{"formula": "Mg3IrO6", "sg": "Ia-3, no. 206", "xc": "r2SCAN", "mass density [g/cc]": 5.62, "energy above the convex hull of competing phases [meV per atom]": 40, "atomisation energy per atom [eV per atom]": 4.98}